Simulation summary

rhombohedral uranium arsenide (R-3m, #166) was studied in DFT-r2SCAN, where its net moment equals 2.81 μB/formula unit.

monoclinic Tl3PbCu2F9 (C2, #5) was studied in r²SCAN+U, where its net magnetic moment equals 0.00 μB/formula unit.